Task: estimate the r2SCAN+U and HSE06 result for AlTiO3 (P1).
Answer: strongest infrared line 484 cm-1, strongest infrared line's intensity 728 km/mol, total infrared intensity 4891 km/mol and highest polar longitudinal frequency 819 cm-1

Q: What does DFT (r2SCAN) give for KScCu2P2 (P-3m1)?
A: The quadrupole coupling size (Sc) is 0.948 MHz, the highest NQR line (Sc) is 0.203 MHz, the field gradient Vzz (Cu) is 8.59 ×10²¹ V/m², the field gradient's asymmetry (Cu) is 0.00, the quadrupole coupling size (Cu) is 45.7 MHz and the highest NQR line (Cu) is 22.9 MHz.

Task: estimate the PET-OMat-S (machine-learned potential) result for antifluorite Mg2Si (+2% [111] uniaxial strain, lateral dimensions fixed).
Answer: energy relative to the unstrained cell 3.121 meV/atom and uniaxial stress, positive in tension 2.186 GPa

Q: What does r2SCAN+rVV10 give for Ag2PbPdBr8 (P2/m)?
A: The band centre from the Fermi level (filled shells, Pd 4d) is -3.59 eV, the electrons per atom (filled shells, Br 4p) is 5.3 and the band centre from the Fermi level (filled shells, Br 4p) is -2.41 eV.